First-principles data

- BaLa<sub>2</sub>Te<sub>3</sub> (barium lanthanum telluride) in No. 71: r2SCAN+rVV10 unscreened free-carrier plasma energy ħω_p 3.84 eV, minimum unscreened plasma energy over polarizations 3.42 eV, lowest bulk plasmon energy 11.33 eV, solar absorptance α<sub>s</sub> (opaque) 63 %, daylight transmittance of a 10 nm film 84 %, width of the hyperbolic frequency range 0.00 eV